[r²SCAN+U, harmonic, at constant volume] rutile CrO2 (space group No. 136): harmonic lattice specific heat at T = 298 K at the r²SCAN+U level = 53.1 J/(mol K)